Computed values

TbMnCoSi2 in I-4m2
functional: PBEsol
remark: another spin order may be lower
net moment: 7.33 μB/formula unit

CuP4S3I in P-1
functional: r²SCAN+rVV10
total spin moment: 0.00 μB/formula unit

nickel cadmium oxide (NiCd3O4) in Pmmm, no. 47
functional: MS-PBEl
net magnetic moment: 0.00 μB/formula unit

strontium palladium sulfide (Sr5Pd4S) in P-4m2, no. 115
functional: r2SCAN
net magnetic moment: 0.00 μB per formula unit

CaCuSF in P4/nmm, no. 129
functional: r²SCAN+rVV10
net moment per formula unit: 0.00 μB

FeNi9Cu2 in P4/mmm
functional: r2SCAN
magnetic moment: 8.83 μB per formula unit

ZrTa7NbS in P4/nmm
functional: PBE
total magnetic moment: 0.00 μB/formula unit

Co-Cu compound CoCu in P-6m2, no. 187
functional: LAK
magnetic moment: 1.80 μB/formula unit

iron silicide (Fe5Si) in Cmmm, no. 65
functional: r2SCAN
net magnetic moment per f.u.: 12.53 μ_B

potassium sodium sulfide (KNa3S4) in P-6m2, no. 187
functional: r2SCAN
net moment per formula unit: 0.00 μB

Ti-Ni-Ir-Sn compound TiNiIrSn in I-4m2, no. 119
functional: r²SCAN+rVV10
remark: another spin order may be lower
magnetic moment: 1.03 μB per formula unit

Y-Mn-Fe compound YMn4Fe8 in Fmm2, no. 42
functional: r2SCAN
total moment μ_tot: 19.27 μB per formula unit

trirutile cobalt antimonate
functional: optB86b-vdW
remark: in its own antiferromagnetic order
total spin moment: 0.00 μB per formula unit

MnFe2Ni3 in Amm2
functional: BLYP
remark: another spin order may be lower
total magnetic moment per formula unit: 9.23 μB

barium calcium ruthenium oxide (Ba3CaRu4O12) in Amm2, no. 38
functional: MS-PBEl
remark: doubtful; another spin order may be lower
magnetic moment: 7.88 μB per formula unit

NaVSi2O6 in C2/c, no. 15
functional: r²SCAN+U
magnetic moment: 0.00 μB/formula unit

potassium chromium hydride (KCrH4) in P-1, no. 2
functional: r2SCAN
net magnetic moment: 0.00 μB per formula unit

Cu2NiTeO6 in I212121, no. 24
functional: r²SCAN+U
magnetic moment: 1.0 μB/formula unit

Li2SnGe in P4/mmm
functional: r2SCAN
total spin moment: 0.00 μB/formula unit

CaFe2(PO4)2(OH) in Pbam, no. 55
functional: r²SCAN+U
magnetic moment per formula unit: 0.00 μB

lanthanum fluoride in Pnma, no. 62
functional: r2SCAN
net moment: 0.00 μB/formula unit

cubic perovskite CaCoH3
functional: r2SCAN
net magnetic moment per f.u.: 0.00 μ_B

Ra2SrTeO6 in Fm-3m, no. 225
functional: r2SCAN
net moment: 0.00 μB/formula unit

spinel iron chromium sulfide in Fd-3m, no. 227
functional: rev-vdW-DF2
net moment: 2.01 μB/formula unit

NaCrS2 in P-3m1
functional: WC
remark: other calculations of this phase find no net moment
magnetic moment: 3.0 μB per formula unit

TiTaFe2Ir2Al2 in P-4m2
functional: r2SCAN
net moment per formula unit: 0.00 μB

hafnium titanium nickel hydride (HfTiNi2H6) in Amm2, no. 38
functional: r2SCAN
total moment μ_tot: 0.00 μB per formula unit

zirconium molybdenum telluride (Zr6MoTe2) in P-62m, no. 189
functional: r2SCAN
remark: the magnetic order is undecided
total spin moment: 1.19 μB/formula unit

Fe-Co-Pd-Ni compound Fe4Co2PdNi in P4mm, no. 99
functional: PBEsol
remark: another spin order may be lower
magnetic moment: 15.32 μB/formula unit

AmTe in Fm-3m
functional: r²SCAN+rVV10
magnetic moment: 7.0 μB/formula unit

TlHgPuCl6 in P-31c
functional: r²SCAN+U
total moment μ_tot: 5.00 μB per formula unit

scandium telluride (Sc5Te6) in C2/m, no. 12
functional: r2SCAN
total magnetic moment: 0.00 μB/formula unit